First-principles data

| Crystal | Space group | System | Theory | Remark | Result |
|---|---|---|---|---|---|
| SrPd2Bi | Pna21 | - | DFT (r2SCAN) | - | calculated E_g (with SOC) 0.00 eV |
| Hg2Pt3O8 | R-3m | - | DFT (r2SCAN) | - | calculated E_g (direct) 1.02 eV; calculated E_g (with SOC) 0.99 eV |
| Cs2GaTiI6 | Immm | - | r2SCAN+U+rVV10 | - | occupied Ti 3d band center relative to the valence band maximum -1.70 eV; occupation n_5p per I atom 5.4; occupied I 5p band center relative to the valence band maximum -1.88 eV |
| HfTi2Ni2Pd2As4 | Pm | - | DFT (r2SCAN) | - | occupation n_5d per Hf atom 3.1; hafnium 5d band centre (filled states only, Fermi level at zero) -3.33 eV; occupation n_3d per Ti atom 2.9; titanium 3d band centre (filled states only, Fermi level at zero) -2.29 eV; occupation n_3d per Ni atom 8.9; nickel 3d band centre (filled states only, Fermi level at zero) -2.13 eV |
| PtTeSe4 | C2/m | Te on the Pt site (Te_Pt), in the growth that favours it most | r2SCAN+rVV10 with HSE06 band edges | further charges may be stable; Its formation energy is below zero at every Fermi level, so either the crystal takes up this defect in bulk, or a competing phase that would limit it isn't listed | E_form (E_F at midgap) -0.13 eV |
| SrCaCu(PO4)2 | P-1 | (01-1) surface, ending in O over O and CuO2 | DFT (r2SCAN) | - | outward shift δz of outer O atoms with respect to mid-slab -0.09 Å |
| LaPd2Al3 | P6/mmm | - | DFT (r2SCAN) | - | highest lattice vibrational frequency 404 cm⁻¹; average phonon wavenumber 175 cm⁻¹; Debye temperature from the mean phonon frequency 336 K; largest frequency gap in the phonon band structure 7 cm⁻¹; ZPE 32.6 meV per atom; isochoric specific heat capacity (298 K) 0.322 J g⁻¹ K⁻¹ |
| CsBaPO4 | P21/m | - | r2SCAN shifted to the HSE06 gap | - | refractive index extrapolated to infinite wavelength 1.62; electronic part of the relative permittivity (ε_el) 2.61; refractive index n (λ = 589 nm) 1.63; zero-frequency electronic birefringence Δn(0) 0.016; Δn(589 nm) 0.017; Abbe's number 63 |
| Hf2ZrIrAu2Ga3 | Amm2 | - | DFT (r2SCAN) | - | main component V_zz of the EFG tensor at Hf -11.6 ×10²¹ V/m²; Hf quadrupolar coupling constant C_Q (absolute value) 943 MHz; highest ν_NQR(Hf) 201 MHz; main component V_zz of the EFG tensor at Zr -5.05 ×10²¹ V/m²; EFG asymmetry parameter η at the Zr site 0.40 |
| glassy 36.1B2O3–63.9SiO2 (mol%) | - | - | r2SCAN+rVV10 | a learned potential made the glass | optical dielectric constant 2.13; ε_static 3.55 |
| NaLiAu2F8 | C2/m | +1.2% biaxial strain in the (001) plane | SevenNet-0 (machine-learned potential) | - | minimum optical phonon frequency ω_min at the Γ point (imaginary modes negative) -37.58 cm⁻¹ |
| Li2VF4 | Imma | - | r2SCAN+U | - | mean atomic volume 10.6 A^3/atom |